DFT results

TiNi4Cu (space group F-43m), at 10 GPa | PBEsol+DMFT | electronic specific heat coefficient C_el/T: 11.526 mJ/(mol K²)
CrCo5Al4 (space group P4/mmm) | r2SCAN meta-GGA | distance to the convex hull: 43 meV per atom | cohesive energy (E_coh): 4.54 eV per atom | Fermi-level density of states: 0.37 per eV per atom | band value of the electronic specific heat coefficient: 8.7 mJ/(mol K²) | D_calc: 6.64 g/cm^3
Y6PdTe5 (space group C2/m) | r2SCAN+rVV10 | distance to the convex hull: 0.0 meV per atom | cohesive energy (E_coh): 5.06 eV per atom | Fermi-level density of states: 0.32 per eV per atom | band value of the electronic specific heat coefficient: 9.1 mJ/(mol K²) | D_calc: 6.16 g/cm^3 | formation energy with SOC: -1.467 eV per atom
BaCaCu2P2 (space group P-3m1) | r2SCAN meta-GGA | distance to the convex hull: 5 meV per atom | cohesive energy (E_coh): 4.05 eV per atom | Fermi-level density of states: 0.15 per eV per atom | band value of the electronic specific heat coefficient: 2.16 mJ/(mol K²) | D_calc: 4.90 g/cm^3